DFT results

We ran HSE06 on F-site S in CsFO₇P₂Si [P2₁, #4] (remark: further charges may be stable) and found that its (3+/1+) thermodynamic transition level above the valence band edge is 1.24 eV, its (3+/1+) thermodynamic transition level below the conduction band edge is 6.03 eV, its (1+/0) thermodynamic transition level above the valence band edge is 2.22 eV, its (1+/0) thermodynamic transition level below the conduction band edge is 5.05 eV, its (0/1-) thermodynamic transition level above the valence band edge is 3.82 eV and its (0/1-) thermodynamic transition level below the conduction band edge is 3.45 eV. When Sn on Bi's site in BiCuO2 [P21/m] is calculated with r²SCAN+rVV10 with HSE06 band edges, the (1+/0) thermodynamic transition level above the valence band edge is 1.13 eV, the (1+/0) thermodynamic transition level below the conduction band edge is 0.70 eV, the (0/1-) thermodynamic transition level above the valence band edge is 1.20 eV and the (0/1-) thermodynamic transition level below the conduction band edge is 0.63 eV.